First-principles data

Cu1 Ga1 Rh1 Ti1 (F-43m) by r2SCAN+rVV10 -> unit cell volume (Z = 4) 218.6 Å³
As1 Nb1 (Fm-3m) by DFT (LDA) -> unit cell volume (Z = 4) 138.9 Å³
Ag1 Li5 S4 (C2/m) by SevenNet-l3i5 (machine-learned potential) -> unit cell volume 391.3 Å³, number of atoms in the cell 20
Rh2Ta9S6 (P-62m) by DFT (r2SCAN) -> unit cell volume 315.5 Å³, number of formula units Z 1